Simulation summary

Calculations on Al2GaNi9 (space group P4/mmm) with r2SCAN + spin-orbit coupling yield a magnetic anisotropy energy of -0.0002 meV per magnetic atom and a spin magnetisation of 0.24 T. Calculations on ordered Ni3Ga0.75Al0.25 (space group P4/mmm) with r2SCAN + spin-orbit coupling yield a magnetic anisotropy energy of 0.0003 meV per magnetic atom and a spin magnetisation of 0.25 T.